Computed values

Compound	Symmetry	Theory	Sc 3d projected DOS at the Fermi level (states/eV per Sc atom)	Zr 4d projected DOS at the Fermi level (states/eV per Zr atom)	Ru 4d projected DOS at the Fermi level (states/eV per Ru atom)
ScZr3Ru4	R-3m	DFT-r2SCAN	0.15	0.21	0.17